Calculated properties

| crystal | functional | remark | ΔEf [eV/atom] |
|---|---|---|---|
| a-Ge38As15S47 (at.%) | r²SCAN+D3 | a learned potential made the glass | -0.154 |
| a-Si0.91Mg0.09O1.036N0.583 | r²SCAN | a learned potential made the glass | -2.131 |
| a-Ge14As41Se45 (at.%) | r²SCAN+D3 | a learned potential made the glass | -0.049 |
| a-Ge5As33Se51.5S10.5 (at.%) | r²SCAN+D3 | a learned potential made the glass | -0.068 |
| a-(SiO2)0.574(MgO)0.4(Al2O3)0.026 | r²SCAN | a learned potential made the glass | -2.942 |
| a-Si0.85Mg0.15O1.368N0.321 | r²SCAN | a learned potential made the glass | -2.472 |
| a-(SiO2)0.91(MgO)0.09 | r²SCAN | a learned potential made the glass | -2.875 |